Calculated properties

| Formula | Space group | Theory | Result |
|---|---|---|---|
| PtY2Te | R3m, #160 | rev-vdW-DF2 | conventional cell volume (hexagonal axes, Z = 3) 327.0 Å³ |
| B2PSb | R3m, #160 | PET-OMAD-S (machine-learned potential) | conventional cell volume (hexagonal axes) 349.9 Å³; number of formula units Z 6; volume per atom 14.58 Å³ |
| 1T-hafnium diselenide | P-3m1, #164 | optB88-vdW | conventional cell volume (Z = 1) 76.92 Å³ |
| rubidium lithium molybdate (RbLiMoO4) | Cc, #9 | DFT-r2SCAN | conventional cell volume (28 atoms) 515.8 Å³ |
| Hg8SeTe7 | P-4m2, #115 | r²SCAN+D3(BJ)-ATM | conventional cell volume 547.8 Å³; number of formula units Z 1; volume per atom 34.24 Å³ |
| Ga2Ca3As4 | C2/c, #15 | HISS | conventional cell volume 873.8 Å³; number of formula units Z 4 |
| Rh6MnCu5O13 | P-6m2, #187 | r²SCAN+U | conventional cell volume (25 atoms) 290.5 Å³ |
| Ga7PAs2Sb4 | R3m, #160 | PET-OMAD-S (machine-learned potential) | conventional cell volume (hexagonal axes, Z = 3) 1073 Å³ |
| NaAg3SiSe4 | P-43m | DFT (LDA) | conventional cell volume 250.6 Å³; number of atoms in the cell 9 |
| Bi2Ba8AsP | Amm2, #38 | DFT-PBE | conventional cell volume 1001 Å³; number of formula units Z 2 |
| AlTl2La3 | C2/m, #12 | DFT-r2SCAN | conventional cell volume (12 atoms) 364.2 Å³; volume per atom 30.35 Å³ |
| InGaO3 | C2/m, #12 | DFT (LDA) | conventional cell volume 227.1 Å³; number of formula units Z 4 |